When trigonal In4Ag3 [P-3] is calculated with r2SCAN, the 4d-projected local density of states at the Fermi level per eV per silver atom is 0.044, the 5s-projected local density of states at the Fermi level per eV per indium atom is 0.11 and the 5p-projected local density of states at the Fermi level per eV per indium atom is 0.33.
When AlB2-type LuB2 [P6/mmm] is calculated with r2SCAN, the 5d-projected local density of states at the Fermi level per eV per lutetium atom is 0.50, the 4f-projected local density of states at the Fermi level per eV per lutetium atom is 0.011 and the 2p-projected local density of states at the Fermi level per eV per boron atom is 0.13.
When monoclinic Sc6C2O [C2/m] is calculated with r2SCAN, the 3d-projected local density of states at the Fermi level per eV per scandium atom is 0.75, the 2p-projected local density of states at the Fermi level per eV per carbon atom is 0.049 and the 2p-projected local density of states at the Fermi level per eV per oxygen atom is 0.018.
When rhombohedral GaZnNiSr [R3m] is calculated with r2SCAN, the 4d-projected local density of states at the Fermi level per eV per strontium atom is 0.46, the 3d-projected local density of states at the Fermi level per eV per nickel atom is 0.49, the 3d-projected local density of states at the Fermi level per eV per zinc atom is 0.012, the 4s-projected local density of states at the Fermi level per eV per gallium atom is 0.030 and the 4p-projected local density of states at the Fermi level per eV per gallium atom is 0.49.
When hexagonal RhThP [P63/mmc] is calculated with r2SCAN, the 6d-projected local density of states at the Fermi level per eV per thorium atom is 0.47, the 5f-projected local density of states at the Fermi level per eV per thorium atom is 0.13, the 4d-projected local density of states at the Fermi level per eV per rhodium atom is 0.16 and the 3p-projected local density of states at the Fermi level per eV per phosphorus atom is 0.12.
When tetragonal PtLaSr [P4/mmm] is calculated with r2SCAN, the 4d-projected local density of states at the Fermi level per eV per strontium atom is 0.48, the 5d-projected local density of states at the Fermi level per eV per lanthanum atom is 0.99, the 4f-projected local density of states at the Fermi level per eV per lanthanum atom is 0.096 and the 5d-projected local density of states at the Fermi level per eV per platinum atom is 0.072.
When monoclinic NiFe [C2/m] is calculated with r2SCAN, the 3d-projected local density of states at the Fermi level per eV per iron atom is 0.65 and the 3d-projected local density of states at the Fermi level per eV per nickel atom is 0.58.
We ran r2SCAN on Nb4Au2CN [P-3m1] and found that its 4d-projected local density of states at the Fermi level per eV per niobium atom is 0.71, its 5d-projected local density of states at the Fermi level per eV per gold atom is 0.17, its 2p-projected local density of states at the Fermi level per eV per carbon atom is 0.089 and its 2p-projected local density of states at the Fermi level per eV per nitrogen atom is 0.13.
When cubic Mo13Nb3 [Pm-3m] is calculated with r2SCAN, the 4d-projected local density of states at the Fermi level per eV per niobium atom is 0.31 and the 4d-projected local density of states at the Fermi level per eV per molybdenum atom is 0.47.
When orthorhombic Y5Si4 [Pnma] is calculated with r2SCAN, the 4d-projected local density of states at the Fermi level per eV per yttrium atom is 0.99 and the 3p-projected local density of states at the Fermi level per eV per silicon atom is 0.20.
When rhombohedral Cu3Mg2Ge [R-3m] is calculated with r2SCAN, the 3d-projected local density of states at the Fermi level per eV per copper atom is 0.069, the 4s-projected local density of states at the Fermi level per eV per germanium atom is 0.076 and the 4p-projected local density of states at the Fermi level per eV per germanium atom is 0.32.
We ran r2SCAN on orthorhombic Pt4VNb [Pmmm] and found that its 4d-projected local density of states at the Fermi level per eV per niobium atom is 0.68, its 3d-projected local density of states at the Fermi level per eV per vanadium atom is 0.85 and its 5d-projected local density of states at the Fermi level per eV per platinum atom is 0.24.
We ran r2SCAN on orthorhombic Au3CuMg2 [Cmmm] and found that its 3d-projected local density of states at the Fermi level per eV per copper atom is 0.091 and its 5d-projected local density of states at the Fermi level per eV per gold atom is 0.054.
We ran r2SCAN on triclinic Sn2In6Mg3 [P1] and found that its 5s-projected local density of states at the Fermi level per eV per indium atom is 0.10, its 5p-projected local density of states at the Fermi level per eV per indium atom is 0.39, its 5s-projected local density of states at the Fermi level per eV per tin atom is 0.074 and its 5p-projected local density of states at the Fermi level per eV per tin atom is 0.48.
When LaAuGa3 [I4mm] is calculated with r2SCAN, the 5d-projected local density of states at the Fermi level per eV per lanthanum atom is 0.40, the 4f-projected local density of states at the Fermi level per eV per lanthanum atom is 0.077, the 5d-projected local density of states at the Fermi level per eV per gold atom is 0.056, the 4s-projected local density of states at the Fermi level per eV per gallium atom is 0.041 and the 4p-projected local density of states at the Fermi level per eV per gallium atom is 0.19.
We ran r2SCAN on tetragonal InPt2CaSi [P4/nmm] and found that its 3d-projected local density of states at the Fermi level per eV per calcium atom is 0.41, its 5d-projected local density of states at the Fermi level per eV per platinum atom is 0.32, its 5s-projected local density of states at the Fermi level per eV per indium atom is 0.061, its 5p-projected local density of states at the Fermi level per eV per indium atom is 0.62 and its 3p-projected local density of states at the Fermi level per eV per silicon atom is 0.44.
When orthorhombic AlGa4Mg3 [Pmma] is calculated with r2SCAN, the 4s-projected local density of states at the Fermi level per eV per gallium atom is 0.11, the 4p-projected local density of states at the Fermi level per eV per gallium atom is 0.40 and the 3p-projected local density of states at the Fermi level per eV per aluminum atom is 0.20.
When hexagonal Al9Rh2Ba [P6/mmm] is calculated with r2SCAN, the 5d-projected local density of states at the Fermi level per eV per barium atom is 0.18, the 4d-projected local density of states at the Fermi level per eV per rhodium atom is 0.088 and the 3p-projected local density of states at the Fermi level per eV per aluminum atom is 0.10.
When tetragonal Cu4ZrSc3 [P4/mmm] is calculated with r2SCAN, the 3d-projected local density of states at the Fermi level per eV per scandium atom is 0.74, the 4d-projected local density of states at the Fermi level per eV per zirconium atom is 1.04 and the 3d-projected local density of states at the Fermi level per eV per copper atom is 0.10.
When orthorhombic Sn2Rh8Ti [Immm] is calculated with r2SCAN, the 3d-projected local density of states at the Fermi level per eV per titanium atom is 0.29, the 4d-projected local density of states at the Fermi level per eV per rhodium atom is 0.54, the 5s-projected local density of states at the Fermi level per eV per tin atom is 0.028 and the 5p-projected local density of states at the Fermi level per eV per tin atom is 0.18.
When Ba2Eu2BiSbO [I4mm] is calculated with r2SCAN+rVV10, the 5p-projected local density of states at the Fermi level per eV per antimony atom is 0.005 and the 2p-projected local density of states at the Fermi level per eV per oxygen atom is 0.009.
When orthorhombic PtPdSc [Cmcm] is calculated with r2SCAN, the 3d-projected local density of states at the Fermi level per eV per scandium atom is 0.43, the 4d-projected local density of states at the Fermi level per eV per palladium atom is 0.20 and the 5d-projected local density of states at the Fermi level per eV per platinum atom is 0.12.
When orthorhombic Sn3InTi12 [Pmmm] is calculated with r2SCAN, the 3d-projected local density of states at the Fermi level per eV per titanium atom is 0.69, the 5s-projected local density of states at the Fermi level per eV per indium atom is 0.010, the 5p-projected local density of states at the Fermi level per eV per indium atom is 0.16, the 5s-projected local density of states at the Fermi level per eV per tin atom is 0.008 and the 5p-projected local density of states at the Fermi level per eV per tin atom is 0.11.
We ran r2SCAN on rhombohedral SnHgLi6 [R-3m] and found that its 5d-projected local density of states at the Fermi level per eV per mercury atom is 0.006, its 5s-projected local density of states at the Fermi level per eV per tin atom is 0.076 and its 5p-projected local density of states at the Fermi level per eV per tin atom is 0.68.
When tetragonal Zn4PdLa5 [P4/mmm] is calculated with r2SCAN, the 5d-projected local density of states at the Fermi level per eV per lanthanum atom is 1.24, the 4f-projected local density of states at the Fermi level per eV per lanthanum atom is 0.13, the 4d-projected local density of states at the Fermi level per eV per palladium atom is 0.15 and the 3d-projected local density of states at the Fermi level per eV per zinc atom is 0.019.
When tetragonal In2RhNi [P4/mmm] is calculated with r2SCAN, the 3d-projected local density of states at the Fermi level per eV per nickel atom is 0.67, the 4d-projected local density of states at the Fermi level per eV per rhodium atom is 0.87, the 5s-projected local density of states at the Fermi level per eV per indium atom is 0.041 and the 5p-projected local density of states at the Fermi level per eV per indium atom is 0.27.
We ran r2SCAN on orthorhombic IrMo5V6 [Immm] and found that its 3d-projected local density of states at the Fermi level per eV per vanadium atom is 0.45, its 4d-projected local density of states at the Fermi level per eV per molybdenum atom is 0.41 and its 5d-projected local density of states at the Fermi level per eV per iridium atom is 0.31.
We ran r2SCAN on orthorhombic AlCoFeB2 [Amm2] and found that its 3d-projected local density of states at the Fermi level per eV per iron atom is 0.81, its 3d-projected local density of states at the Fermi level per eV per cobalt atom is 0.92, its 3p-projected local density of states at the Fermi level per eV per aluminum atom is 0.090 and its 2p-projected local density of states at the Fermi level per eV per boron atom is 0.12.
We ran r2SCAN on orthorhombic Al5Ru6As [Immm] and found that its 4d-projected local density of states at the Fermi level per eV per ruthenium atom is 1.02, its 3p-projected local density of states at the Fermi level per eV per aluminum atom is 0.12, its 4s-projected local density of states at the Fermi level per eV per arsenic atom is 0.009 and its 4p-projected local density of states at the Fermi level per eV per arsenic atom is 0.11.
We ran r2SCAN on tetragonal Al4Pd3Fe [P4/mmm] and found that its 3d-projected local density of states at the Fermi level per eV per iron atom is 0.79, its 4d-projected local density of states at the Fermi level per eV per palladium atom is 0.20 and its 3p-projected local density of states at the Fermi level per eV per aluminum atom is 0.25.
We ran r2SCAN on hexagonal Al2PtZr6 [P-62m] and found that its 4d-projected local density of states at the Fermi level per eV per zirconium atom is 1.10, its 5d-projected local density of states at the Fermi level per eV per platinum atom is 0.17 and its 3p-projected local density of states at the Fermi level per eV per aluminum atom is 0.35.
We ran r2SCAN on orthorhombic Ga3Ag [Pmm2] and found that its 4d-projected local density of states at the Fermi level per eV per silver atom is 0.056, its 4s-projected local density of states at the Fermi level per eV per gallium atom is 0.080 and its 4p-projected local density of states at the Fermi level per eV per gallium atom is 0.25.